DFT results

- triclinic Li2SiGe3As6 (P1): PET-MAD-S 1.6 (machine-learned potential) volume of the conventional unit cell 272.5 Å³, number of formula units Z 1
- monoclinic Ga2Ge2O7 (C2/c): DFT (LDA) volume of the conventional unit cell 509.9 Å³, number of atoms in the cell 44
- monoclinic Ba2GeTe4 (P21/m): DFT-r2SCAN volume of the conventional unit cell 544.8 Å³, number of formula units Z 2, volume per atom 38.91 Å³
- monoclinic ordered Sn0.5Ge0.5Te0.25Se0.75 (Cm): DFT-PBE volume of the conventional unit cell (16 atoms) 445.5 Å³, volume per atom 27.85 Å³
- monoclinic RbSe2Br6 (C2/c): r2SCAN+rVV10 volume of the conventional unit cell 1353 Å³, number of atoms in the cell 36
- monoclinic SiS2 (P21/c): rVV10 volume of the conventional unit cell 1173 Å³, number of atoms in the cell 48
- tetragonal AgCu2Al (I4/mmm): DFT (LDA) volume of the conventional unit cell 104.1 Å³, number of formula units Z 2
- trigonal ScCu2GaO4 (P-3m1): PET-OMat-S+D3(BJ) (machine-learned potential) volume of the conventional unit cell 95.64 Å³, number of atoms in the cell 8, volume per atom 11.95 Å³
- triclinic AuCrF3 (P-1): r2SCAN+U volume of the conventional unit cell (Z = 16) 1040 Å³
- monoclinic C6O3N6 (P21): r2SCAN+rVV10 volume of the conventional unit cell (30 atoms) 375.3 Å³
- Mg2AsBr (P-6m2): AM05 volume of the conventional unit cell 106.0 Å³, number of formula units Z 1, volume per atom 26.49 Å³
- Y4NiRu3Ga (Cm): DFT-r2SCAN volume of the conventional unit cell (Z = 2) 366.1 Å³, volume per atom 20.34 Å³